Simulation summary

Formula & Symmetry & Case & Theory & Remark & Result \\
\hline
NaAgCl2 & R-3m & - & HSE06 & - & calculated electronic band gap 4.10 eV \\
Ni2N & P4/mmm & double counting: fixed, bands: pbesol, kelvin: 600 & PBEsol+DMFT at 600 K with a fixed double counting, paramagnetic & - & paramagnetic DMFT band gap 0.0 eV; DMFT mass enhancement 1.46; Sommerfeld coefficient γ per formula unit from DMFT 8.0 mJ/(mol K²); largest persistent on-site moment along one axis in the paramagnetic DMFT solution 0.16 Bohr magnetons; maximum root-mean-square z component of the instantaneous local moment in DMFT 1.10 Bohr magnetons \\
In3AsS3 & Cm & - & r2SCAN & - & theoretical density 4.35 g cm⁻³; formation energy with respect to competing phases 58 meV per atom; cohesive energy 3.29 eV/atom \\
thiospinel CuCo2S4 & - & - & r²SCAN+rVV10 & - & B0 129 GPa \\
Sr2MgTeO6 & C2/m & - & OFR2 & - & formation energy from the elements -2.41 eV/atom \\
amorphous 2.6Ga2O3-5.1HfO2-92.3TeO2 (mol%) & - & - & r²SCAN+rVV10 & a learned potential made the glass & density (d) 5.670 g cm⁻³; Young's modulus 48.808 GPa; mean number of nearest neighbours around a cation 4.167; mean nearest-neighbour bond distance 1.966 Å; formation energy per atom -1.255 eV/atom \\
SiS2 & P21/c & - & r²SCAN+rVV10 & - & hole effective mass along b 1.4 m0; hole effective mass along the a axis 2.7 m0; hole effective mass mh* normal to the (001) plane 30 m0 \\
YScIn2O6 & R3 & - & r2SCAN & signs depend on the cell's orientation & piezoelectric stress coefficient e11 -0.25 C/m2; piezoelectric stress coefficient e14 0.04 C/m2; piezoelectric stress coefficient e15 0.04 C/m2; piezoelectric stress coefficient e22 0.03 C/m2; piezoelectric stress coefficient e31 -0.33 C/m2; piezoelectric stress coefficient e33 -0.29 C/m2 \\
Nb4Cu3 & Cmmm & niobium-site tantalum (Ta_Nb) (15-fold site), 1 out of 16 & PET-OMat-S (machine-learned potential) & - & energy of substitution -0.05 eV \\
Sc2Co2Sn2C & C2/m & - & r2SCAN & - & DOS at EF 0.62 per eV per atom \\
Sr6Ag3Al2Sn & C2 & - & MACE-MPA-0 (machine-learned potential) & - & formation energy from the elements -0.30 eV/atom \\
LaAuO & P4/nmm & - & r2SCAN & - & average on-site force constant of La 182 N/m; average on-site force constant of Au 29 N/m; average on-site force constant of O 136 N/m \\
tetragonal copper dialuminide (110)/hexagonal tungsten disulfide (0001) & - & - & r²SCAN+rVV10 with HSE06 band edges & this method failed a lab check: a barrier's change between two metals on one substrate & n-type Schottky barrier height 0.54 eV; p-type Schottky barrier height 0.96 eV \\
Ta2Cu2C & R-3m & - & PBEsol & without LO-TO splitting & highest Γ-point phonon frequency 697 cm⁻¹ \\
Ba8AgN2 & C2/m & - & r²SCAN+rVV10 & - & Ba 5p orbital occupancy per atom 6.0; barium 5p band centre (filled states only, Fermi level at zero) -14.24 eV; Ag 4d orbital occupancy per atom 9.9; silver 4d band centre (filled states only, Fermi level at zero) -5.22 eV; N 2p orbital occupancy per atom 4.7; nitrogen 2p band centre (filled states only, Fermi level at zero) -2.09 eV \\
TaMo5 & Cmmm & +2% biaxial (001) strain at constant perpendicular cell length & PBEsol & - & lowest zone-center optical phonon frequency (negative if imaginary) 152.5 cm⁻¹ \\
Rb2CoVS4 & Fddd & - & r²SCAN+rVV10 & - & formation energy relative to the convex hull 0.0 meV per atom; cohesive energy 4.20 eV/atom; theoretical density 3.28 g cm⁻³ \\
W3Si4 & I4/mmm & - & SevenNet-0 (machine-learned potential) & - & lowest zone-center optical phonon frequency (negative if imaginary) 59.44 cm⁻¹ \\
Al3N2As & P63mc & neutral interstitial hydrogen atom (H_i), calculated in a cell of 48 atoms & r2SCAN & - & maximum host-atom displacement 0.153 Å \\
In2Ga3P2Sb3 & R3m & - & PET-MAD-S 1.6 (machine-learned potential) & without LO-TO splitting & highest Γ-point phonon frequency 344 cm⁻¹ \\
Ag8In & I4/mmm & - & r2SCAN & - & imaginary part of the interband dielectric function at 3 eV 3.6; imaginary part of the interband dielectric function at 5 eV 3.6 \\
KTbS2 & R-3m & terbium antisite on the potassium site (Tb_K), in the growth limit that most favours this defect & r²SCAN+rVV10 with HSE06 band edges & further charges may be stable & defect formation energy at the valence band maximum (q = +2) -4.27 eV; defect formation energy at the valence band maximum (q = +1) -1.33 eV; defect formation energy at the valence band maximum (q = 0) 1.81 eV \\
RbCu2NiCl8 & P-3 & - & r²SCAN+U+rVV10 & - & ħω_p 1.27 eV; vF,rms 1.67 ×10⁵ m/s; ρ·λ 56.9 ×10⁻¹⁶ Ω m²; lowest Drude plasma frequency 0.52 eV; maximum plasma frequency 1.51 eV; figure of merit ρλ along the optimal transport axis 41.8 ×10⁻¹⁶ Ω m² \\
tetragonal PbVO3 & - & T/K = 600 & r²SCAN+U & - & intragranular κ_lat along the a axis (grain size 100 nm) 4.4 W/mK; single-grain lattice thermal conductivity κl (b axis, 100 nm grain) 4.4 W/mK; intragranular κ_lat along the c axis (grain size 100 nm) 2.3 W/mK \\
Sr3Al3Ge2SbO14 & P321 & - & r2SCAN & - & largest linear electro-optic coefficient 1.24 pm/V; largest EO figure of merit n³r 6.60 pm/V; largest n³r divided by the dielectric constant along the field 0.69 pm/V \\
C22H16F6O2S2 & P-1 & - & r²SCAN+rVV10 & - & closest C–H contact distance 1.08 Å; closest C–F contact distance 1.34 Å; closest C–O contact distance 1.36 Å; closest C–C contact distance 1.38 Å; closest C–S contact distance 1.78 Å \\
Ge & - & sulfur at a substitutional site adjacent to bismuth at a substitutional site (S_Ge–Bi_Ge) & HSE06 & shallow levels aren't counted & maximum stable charge 1 e; minimum stable charge -1 e \\
ZrTaRu & Cmcm & - & r2SCAN & - & Zr 4d orbital occupancy per atom 2.9; zirconium 4d band centre (filled states only, Fermi level at zero) -2.66 eV; Ta 5d orbital occupancy per atom 4.0; tantalum 5d band centre (filled states only, Fermi level at zero) -2.20 eV; Ru 4d orbital occupancy per atom 7.3; ruthenium 4d band centre (filled states only, Fermi level at zero) -2.88 eV \\
TaW & C2/m & (100) surface, TaW termination above TaW & r2SCAN & - & surface energy σ 3.65 J m⁻² \\
amorphous Ti70Te30 oxide & - & - & r2SCAN & a learned potential made the glass & εs 29.320 \\
La2AsTe & R3m & - & SevenNet-0 (machine-learned potential) & without LO-TO splitting & highest Γ-point phonon frequency 147 cm⁻¹ \\
Sc3AlO6 & R-3 & (21-34) surface & r²SCAN+rVV10 & - & surface energy σ 1.71 J m⁻² \\